According to DFT (r2SCAN), Sr$_2$EuCu$_2$NbO$_8$ [I4/mcm, No. 140] has a volume of the conventional unit cell (Z = 4) of 695.5 Å³.
According to GFN1-xTB (tight binding), diamond cubic silicon has a volume of the conventional unit cell (8 atoms) of 175.9 Å³.
At the DFT (r2SCAN) level, sodium tetrahydrogallate [Cmcm, No. 63] shows a volume of the conventional unit cell (24 atoms) of 311.8 Å³ and a volume per atom of 12.99 Å³.
According to r2SCAN+rVV10, Ta$_3$Bi [P4/nmm, No. 129] has a volume of the conventional unit cell (Z = 2) of 169.4 Å³ and a volume per atom of 21.18 Å³.
At the DFT (r2SCAN) level, Mo$_2$PtRh [I4/mmm, No. 139] shows a volume of the conventional unit cell of 118.4 Å³, a number of formula units Z of 2 and a volume per atom of 14.80 Å³.
At the DFT-PBEsol level, Ca2Y3LuO8 [Cm] shows a volume of the conventional unit cell of 383.3 Å³ and a number of formula units Z of 2.
At the SevenNet-0 (machine-learned potential) level, Zr$_2$CO [P6$_3$/mmc, No. 194] shows a volume of the conventional unit cell (Z = 2) of 102.6 Å³.
At the r2SCAN+D3(BJ) level, C$_{11}$H$_{12}$FAtN$_4$O$_3$ [P1, No. 1] (remark: doubtful: the cell isn't fully relaxed) shows a volume of the conventional unit cell of 324.1 Å³ and a number of atoms in the cell of 32.
According to DFT-PBEsol, LuAu$_2$ [P6/mmm, No. 191] has a volume of the conventional unit cell of 59.68 Å³, a number of formula units Z of 1 and a volume per atom of 19.89 Å³.
At the DFT-PBEsol level, lanthanum niobate [P2$_1$/c, No. 14] shows a volume of the conventional unit cell (12 atoms) of 167.5 Å³.
At the rVV10 level, SrBi$_2$O$_4$ [R$\bar{3}$m, No. 166] shows a volume of the conventional unit cell (hexagonal axes, Z = 3) of 415.2 Å³.
At the DFT-PBEsol level, Cs$_3$Y$_4$Cu$_6$O$_4$I$_{13}$ [Pmma, No. 51] shows a volume of the conventional unit cell (60 atoms) of 1792 Å³.
At the DFT-PBEsol level, NbV3Si3Ge [Pm] shows a volume of the conventional unit cell (Z = 1) of 110.9 Å³.
At the r2SCAN+D4 level, Ta$_4$C$_3$S$_2$ [P$\bar{3}$m1, No. 164] shows a volume of the conventional unit cell (9 atoms) of 123.2 Å³.
At the DFT-PBE level, RhCoAs [Pnma, No. 62] shows a volume of the conventional unit cell (12 atoms) of 157.9 Å³.
According to TM, Sr2Pd2Ag [Immm] has a volume of the conventional unit cell of 240.6 Å³ and a number of formula units Z of 2.